Crystal	Symmetry	Case	Theory	Remark	Result
Ba3SrZn2W2O12	R3m, rhombohedral	-	DFT (r2SCAN)	-	CV at 50 K 98 J/(mol K); CV at 100 K 214 J/(mol K); CV at 200 K 344 J/(mol K); CV at 298 K 406 J/(mol K); CV at 600 K 470 J/(mol K); CV at 1000 K 488 J/(mol K)
a-(SiO2)0.71(K2O)0.194(Na2O)0.097	-	-	r2SCAN+rVV10	a learned potential made the glass	lattice vibrational entropy at 300 K 2.36 k_B per atom; zero-point energy (ZPE) 84.7 meV/atom
In3Ga3Sn	R-3, rhombohedral	-	DFT (r2SCAN)	-	formation energy relative to the convex hull 108 meV/atom; cohesive energy (E_coh) 2.60 eV atom⁻¹; density of states at the Fermi level 0.36 per eV per atom; bare Sommerfeld coefficient 5.95 mJ/(mol K²); mass density 6.71 g cm⁻³; SOC-corrected formation energy 0.109 eV atom⁻¹
YSc3Ir2	Pmc21, orthorhombic	-	DFT (r2SCAN)	-	formation energy relative to the convex hull 22 meV/atom; cohesive energy (E_coh) 5.90 eV atom⁻¹; density of states at the Fermi level 0.99 per eV per atom; bare Sommerfeld coefficient 13.98 mJ/(mol K²); mass density 8.04 g cm⁻³; SOC-corrected formation energy -0.824 eV atom⁻¹
Ca2NiRh3	R-3m, rhombohedral	-	DFT (r2SCAN)	-	formation energy relative to the convex hull 0.0 meV/atom; cohesive energy (E_coh) 4.59 eV atom⁻¹; density of states at the Fermi level 0.78 per eV per atom; bare Sommerfeld coefficient 11.04 mJ/(mol K²); mass density 7.33 g cm⁻³
Y2CuAu	Fm-3m, cubic	-	DFT (r2SCAN)	-	αV/3 (300 K) 12.77 ×10⁻⁶ K⁻¹; thermodynamic Grüneisen parameter γth at 300 K 1.762; molar heat capacity at constant pressure and 300 K 101.24 J/(mol K); entropy at 298.15 K 188.04 J/(mol K)
ReFeP	Pnma, orthorhombic	(010)-oriented surface, 5.6 Å film	PBEsol+DMFT	-	Sommerfeld coefficient γ 16.017 mJ/(mol K²)
SrThCu2Ge2	P-3m1, trigonal	-	DFT (r2SCAN)	-	formation energy relative to the convex hull 0.0 meV/atom; cohesive energy (E_coh) 4.52 eV atom⁻¹; density of states at the Fermi level 0.24 per eV per atom; bare Sommerfeld coefficient 3.36 mJ/(mol K²); mass density 7.45 g cm⁻³; SOC-corrected formation energy -0.638 eV atom⁻¹
Ag6SnF12	R-3, rhombohedral	-	DFT (r2SCAN)	-	50 K vibrational entropy 108 J/(mol K); 100 K vibrational entropy 264 J/(mol K); 200 K vibrational entropy 505 J/(mol K); 298 K vibrational entropy 671 J/(mol K); 600 K vibrational entropy 986 J/(mol K); 1000 K vibrational entropy 1224 J/(mol K)
triple perovskite barium cobalt niobate (Ba3CoNb2O9)	-	-	r2SCAN+U	-	50 K vibrational entropy 26 J/(mol K); 100 K vibrational entropy 98 J/(mol K); 200 K vibrational entropy 238 J/(mol K); 298 K vibrational entropy 352 J/(mol K); 600 K vibrational entropy 585 J/(mol K); 1000 K vibrational entropy 770 J/(mol K)
Sc3Cu4Ge2Si2	Immm, orthorhombic	-	DFT (r2SCAN)	-	formation energy relative to the convex hull 0.0 meV/atom; cohesive energy (E_coh) 4.72 eV atom⁻¹; density of states at the Fermi level 0.18 per eV per atom; bare Sommerfeld coefficient 4.6 mJ/(mol K²); mass density 5.84 g cm⁻³
V2W	I4/mmm, tetragonal	on the lattice of Ta2W	PBEsol+DMFT	-	Sommerfeld coefficient γ 14.586 mJ/(mol K²)
CuGeS3	P21/m, monoclinic	-	r2SCAN+rVV10	-	CV at 50 K 31.5 J/(mol K); CV at 100 K 64.0 J/(mol K); CV at 200 K 98.5 J/(mol K); CV at 298 K 111.5 J/(mol K); CV at 600 K 121.0 J/(mol K); CV at 1000 K 123.5 J/(mol K)
V2Sn3Se10	P-3m1, trigonal	at 8 GPa	PBEsol+DMFT	-	Sommerfeld coefficient γ 61.86 mJ/(mol K²)
K3Pb5ThF17	Pm, monoclinic	element: F	PET-MAD, harmonic, on a structure that the potential relaxed and DFT didn't	-	vibrational entropy at 298 K by a learned potential 892 J/(mol K); average vibrational frequency of F from a machine-learning potential 221 cm⁻¹; MLIP-predicted mean force constant ⟨k⟩ of F atoms 63 N/m
dititanium monoxide (Ti2O)	Cmcm, orthorhombic	-	PBEsol+DMFT	-	Sommerfeld coefficient γ 3.630 mJ/(mol K²)
Yb2Ti2O5Se2	C2/m, monoclinic	-	DFT (r2SCAN)	-	formation energy relative to the convex hull 30 meV/atom; cohesive energy (E_coh) 5.88 eV atom⁻¹; density of states at the Fermi level 0.65 per eV per atom; bare Sommerfeld coefficient 16.9 mJ/(mol K²); mass density 6.64 g cm⁻³; SOC-corrected formation energy -2.933 eV atom⁻¹
Sr2Au3Ga4Ge	P-4m2, tetragonal	-	DFT (r2SCAN)	-	formation energy relative to the convex hull 8 meV/atom; cohesive energy (E_coh) 3.50 eV atom⁻¹; density of states at the Fermi level 0.41 per eV per atom; bare Sommerfeld coefficient 9.7 mJ/(mol K²); mass density 8.69 g cm⁻³; SOC-corrected formation energy -0.604 eV atom⁻¹
Pt4HgZn3	P4/mmm, tetragonal	-	r2SCAN, harmonic	-	ratio of upper to lower edge energy of the lowest-energy phonon gap with the r2SCAN meta-GGA (taken as 1 if gapless) 1; zero-point energy (ZPE) calculated with r2SCAN 23.1 meV/atom; vibrational entropy S_vib at 298 K (r2SCAN) 325.6 J/(mol K)
Ag3CuSe3	C2/m, monoclinic	-	DFT (r2SCAN)	-	formation energy relative to the convex hull 80 meV/atom; cohesive energy (E_coh) 2.94 eV atom⁻¹; density of states at the Fermi level 0.57 per eV per atom; bare Sommerfeld coefficient 9.38 mJ/(mol K²); mass density 7.14 g cm⁻³
PdTeS	C2/m, monoclinic	-	DFT (r2SCAN)	-	formation energy relative to the convex hull 38 meV/atom; cohesive energy (E_coh) 3.41 eV atom⁻¹; density of states at the Fermi level 0.32 per eV per atom; bare Sommerfeld coefficient 2.25 mJ/(mol K²); mass density 6.52 g cm⁻³; SOC-corrected formation energy -0.297 eV atom⁻¹
Rh3MgIn2	P-3m1, trigonal	-	PET-OMAD-S (machine-learned potential)	-	αV/3 (300 K) 10.55 ×10⁻⁶ K⁻¹; thermodynamic Grüneisen parameter γth at 300 K 1.934; molar heat capacity at constant pressure and 300 K 143.52 J/(mol K); entropy at 298.15 K 197.34 J/(mol K)
Ti2SSeTe2	P3m1, trigonal	-	PBEsol+DMFT	-	Sommerfeld coefficient γ 6.468 mJ/(mol K²)
Nb4P3N	P63/mmc, hexagonal	-	r2SCAN+rVV10, harmonic	-	ratio of upper to lower edge energy of the lowest-energy phonon gap with the r2SCAN meta-GGA (taken as 1 if gapless) 1.12; zero-point energy (ZPE) calculated with r2SCAN 52.9 meV/atom; vibrational entropy S_vib at 298 K (r2SCAN) 174.4 J/(mol K)